Computed values

| Crystal | Symmetry | Method | Resistivity ρ at 300 K [micro-ohm cm] |
|---|---|---|---|
| cubic Ba₃Nb₄O₁₂ | Im3̄m | r²SCAN | 19.0 |